With r2SCAN meta-GGA, we obtain for B₂Fe₅Hf₂V (P4/mbm) a unit cell volume of 223.2 Å³ and a number of formula units Z of 2.